SevenNet-0 (machine-learned potential) run on tetragonal C3Hf2Ti2 (I4/mmm) finished: cell volume = 182.3 Å³, number of formula units Z = 2
PET-OMat-S (machine-learned potential) run on tetragonal CuInNi2 (P4/mmm) finished: unit-cell volume = 53.21 Å³, number of formula units Z = 1
DFT-PBEsol run on orthorhombic AlN3ScY (Imm2) finished: cell volume V = 137.3 Å³, number of atoms in the cell = 12
DFT (LDA) run on Ca3GeN3 (R-3) finished: unit-cell volume (hexagonal axes, 42 atoms) = 648.8 Å³
DFT-HSE06 run on tetragonal zircon BiO4V finished: conventional cell volume = 343.2 Å³, number of formula units Z = 4
DFT-PBEsol run on chalcopyrite As2MgSi finished: cell volume (Z = 4) = 374.2 Å³, volume per atom = 23.39 Å³
DFT-PBEsol run on orthorhombic BiCa2Na3O6 (Fddd) finished: unit cell volume (Z = 8) = 1284 Å³, volume per atom = 13.37 Å³
HSE06+D3 run on orthorhombic Li2O2Pb (Imm2) finished: volume of the unit cell = 113.3 Å³, number of atoms in the cell = 10, volume per atom = 11.33 Å³
DFT-r2SCAN run on LaPt3Al5 (Pnma) finished: cell volume (Z = 4) = 634.0 Å³, volume per atom = 17.61 Å³
PET-OMat-S (machine-learned potential) run on orthorhombic NiSi2 (Cmce) finished: conventional cell volume (Z = 8) = 310.1 Å³
r2SCAN+D4 run on WMoO6 (Pm) finished: unit-cell volume = 100.0 Å³, number of formula units Z = 1
DFT-r2SCAN run on hexagonal B6PdTi4 (P-6m2) finished: cell volume V (11 atoms) = 108.9 Å³
r2SCAN+rVV10 run on vacancy-ordered double perovskite Cl6Cs2Pt finished: volume of the conventional unit cell (36 atoms) = 1042 Å³, volume per atom = 28.94 Å³
PET-OMat-S (machine-learned potential) run on InBPSb (R3m) finished: conventional cell volume (hexagonal axes, Z = 3) = 267.5 Å³, volume per atom = 22.29 Å³
DFT-PBEsol run on monoclinic HgPb2Sn (Cm) finished: conventional cell volume = 219.9 Å³, number of formula units Z = 2, volume per atom = 27.49 Å³
DFT-HSE06 run on tetragonal ordered PtSe0.5S0.5 (P-4m2) finished: volume of the unit cell (4 atoms) = 80.28 Å³, volume per atom = 20.07 Å³
rev-vdW-DF2 run on body-centered cubic W finished: volume of the conventional unit cell = 31.59 Å³, number of atoms in the cell = 2
HSE06+D3 run on rhombohedral GaS (R3m) finished: cell volume V (hexagonal axes, 12 atoms) = 249.7 Å³, volume per atom = 20.81 Å³
DFT-PBE run on orthorhombic CsCuTe (Cmcm) finished: cell volume (Z = 4) = 513.7 Å³
PBE+U run on monoclinic CoLa8Ni3O17 (C2) finished: cell volume (58 atoms) = 770.8 Å³
DFT-r2SCAN run on hexagonal NiPaSi (P6_3/mmc) finished: unit cell volume = 106.1 Å³, number of formula units Z = 2, volume per atom = 17.68 Å³
DFT (LDA) run on tetragonal O6PbSr2Zr (P4/mmm) finished: volume of the conventional unit cell = 143.2 Å³, number of formula units Z = 1
DFT-PBEsol run on tetragonal O2Te3Th2 (P4mm) finished: volume of the conventional unit cell (Z = 1) = 175.8 Å³, volume per atom = 25.11 Å³
DFT-r2SCAN run on orthorhombic Ga3Hg5La2 (Cmmm) finished: cell volume = 493.0 Å³, number of formula units Z = 2